DFT results

Sn6Mn6Dy in P6/mmm | r²SCAN | abs(ms) on Mn (SOC, no 4f moments) 3.61 Bohr magnetons